Simulation summary

At the DFT (r2SCAN) level, MnNi7As2 in I4/mmm shows a ⟨V_Bader⟩(Mn) of 10.4 Å3, a ⟨V_Bader⟩(Ni) of 11.9 Å3 and a ⟨V_Bader⟩(As) of 15.3 Å3.
According to r2SCAN+U, MgFeV(P2O7)2 in P1 has a ⟨V_Bader⟩(Mg) of 5.4 Å3, a ⟨V_Bader⟩(Fe) of 7.7 Å3, a ⟨V_Bader⟩(V) of 8.2 Å3, a ⟨V_Bader⟩(P) of 2.8 Å3 and a ⟨V_Bader⟩(O) of 15.9 Å3.
At the DFT (r2SCAN) level, Ni2CuGe4 in R-3m shows a ⟨V_Bader⟩(Ni) of 12.4 Å3, a ⟨V_Bader⟩(Cu) of 13.2 Å3 and a ⟨V_Bader⟩(Ge) of 16.4 Å3.
At the r2SCAN+U level, TlZnMoF6 in Imma shows a ⟨V_Bader⟩(Tl) of 33.6 Å3, a ⟨V_Bader⟩(Zn) of 8.4 Å3, a ⟨V_Bader⟩(Mo) of 13.0 Å3 and a ⟨V_Bader⟩(F) of 14.9 Å3.
According to DFT (r2SCAN), Ca2NbN3 in Cmce has a ⟨V_Bader⟩(Ca) of 13.1 Å3, a ⟨V_Bader⟩(Nb) of 11.9 Å3 and a ⟨V_Bader⟩(N) of 18.4 Å3.
According to r2SCAN+U, Na2LiTiF6 in P2_1/c has a ⟨V_Bader⟩(Na) of 8.1 Å3, a ⟨V_Bader⟩(Li) of 3.0 Å3, a ⟨V_Bader⟩(Ti) of 7.9 Å3 and a ⟨V_Bader⟩(F) of 14.4 Å3.
According to DFT (r2SCAN), Zr2AsP in R3m has a ⟨V_Bader⟩(Zr) of 14.4 Å3, a ⟨V_Bader⟩(As) of 26.0 Å3 and a ⟨V_Bader⟩(P) of 23.1 Å3.
At the DFT (r2SCAN) level, Ti3Fe5P4 in Pm shows a ⟨V_Bader⟩(Ti) of 9.3 Å3, a ⟨V_Bader⟩(Fe) of 10.9 Å3 and a ⟨V_Bader⟩(P) of 15.9 Å3.
At the r2SCAN+U level, Fe3BO6 in Pnma shows a ⟨V_Bader⟩(Fe) of 7.7 Å3, a ⟨V_Bader⟩(B) of 1.2 Å3 and a ⟨V_Bader⟩(O) of 12.0 Å3.
According to DFT (r2SCAN), Ti4Mo2Au3C3 in C2/c has a ⟨V_Bader⟩(Ti) of 9.2 Å3, a ⟨V_Bader⟩(Mo) of 13.7 Å3, a ⟨V_Bader⟩(Au) of 22.4 Å3 and a ⟨V_Bader⟩(C) of 11.4 Å3.
At the DFT (r2SCAN) level, Ta2Ir2SnSi in Pm shows a ⟨V_Bader⟩(Ta) of 14.6 Å3, a ⟨V_Bader⟩(Ir) of 23.8 Å3, a ⟨V_Bader⟩(Sn) of 19.2 Å3 and a ⟨V_Bader⟩(Si) of 15.3 Å3.
According to DFT (r2SCAN), CaMg(TeO3)2 in C2/c has a ⟨V_Bader⟩(Ca) of 12.4 Å3, a ⟨V_Bader⟩(Mg) of 5.4 Å3, a ⟨V_Bader⟩(Te) of 20.5 Å3 and a ⟨V_Bader⟩(O) of 17.8 Å3.
According to r2SCAN+rVV10, Ba2InSbS5 in Cmc2_1 has a ⟨V_Bader⟩(Ba) of 26.0 Å3, a ⟨V_Bader⟩(In) of 18.2 Å3, a ⟨V_Bader⟩(Sb) of 20.9 Å3 and a ⟨V_Bader⟩(S) of 30.0 Å3.
According to DFT (r2SCAN), Y3MgZn in Cmcm has a ⟨V_Bader⟩(Y) of 23.8 Å3, a ⟨V_Bader⟩(Mg) of 26.4 Å3 and a ⟨V_Bader⟩(Zn) of 34.6 Å3.
At the DFT (r2SCAN) level, SrCuAg in I-4m2 shows a ⟨V_Bader⟩(Sr) of 20.6 Å3, a ⟨V_Bader⟩(Cu) of 23.8 Å3 and a ⟨V_Bader⟩(Ag) of 29.7 Å3.
At the DFT (r2SCAN) level, MnCoNiSi in F-43m shows a ⟨V_Bader⟩(Mn) of 9.8 Å3, a ⟨V_Bader⟩(Co) of 11.5 Å3, a ⟨V_Bader⟩(Ni) of 11.8 Å3 and a ⟨V_Bader⟩(Si) of 12.6 Å3.
According to DFT (r2SCAN), LiAgS4O14 in P-1 has a ⟨V_Bader⟩(Li) of 3.2 Å3, a ⟨V_Bader⟩(Ag) of 17.1 Å3, a ⟨V_Bader⟩(S) of 3.9 Å3 and a ⟨V_Bader⟩(O) of 16.4 Å3.
At the r2SCAN+rVV10 level, Rb2ReBr4F2 in C2/m shows a ⟨V_Bader⟩(Rb) of 27.4 Å3, a ⟨V_Bader⟩(Re) of 13.8 Å3, a ⟨V_Bader⟩(Br) of 36.3 Å3 and a ⟨V_Bader⟩(F) of 17.8 Å3.
According to r2SCAN+U, SrLaNiTaO6 in Cm has a ⟨V_Bader⟩(Sr) of 15.8 Å3, a ⟨V_Bader⟩(La) of 17.9 Å3, a ⟨V_Bader⟩(Ni) of 8.5 Å3, a ⟨V_Bader⟩(Ta) of 8.8 Å3 and a ⟨V_Bader⟩(O) of 12.5 Å3.
According to DFT (r2SCAN), PbMg(BO3)2 in R-3 has a ⟨V_Bader⟩(Pb) of 13.3 Å3, a ⟨V_Bader⟩(Mg) of 4.7 Å3, a ⟨V_Bader⟩(B) of 1.5 Å3 and a ⟨V_Bader⟩(O) of 13.4 Å3.
According to DFT (r2SCAN), Tl2YbP4O12 in I-4 has a ⟨V_Bader⟩(Tl) of 27.4 Å3, a ⟨V_Bader⟩(Yb) of 14.8 Å3, a ⟨V_Bader⟩(P) of 3.0 Å3 and a ⟨V_Bader⟩(O) of 15.7 Å3.
At the r2SCAN+U level, LaCu3Mn4O12 in Im-3 shows a ⟨V_Bader⟩(La) of 15.1 Å3, a ⟨V_Bader⟩(Cu) of 9.4 Å3, a ⟨V_Bader⟩(Mn) of 6.8 Å3 and a ⟨V_Bader⟩(O) of 10.5 Å3.
According to DFT (r2SCAN), NbCo2B in P21/c has a ⟨V_Bader⟩(Nb) of 12.2 Å3, a ⟨V_Bader⟩(Co) of 11.1 Å3 and a ⟨V_Bader⟩(B) of 8.6 Å3.
At the r2SCAN+rVV10 level, C15H12N2O4S in P-1 shows a ⟨V_Bader⟩(C) of 9.0 Å3, a ⟨V_Bader⟩(H) of 5.7 Å3, a ⟨V_Bader⟩(O) of 14.2 Å3, a ⟨V_Bader⟩(N) of 17.2 Å3 and a ⟨V_Bader⟩(S) of 24.5 Å3.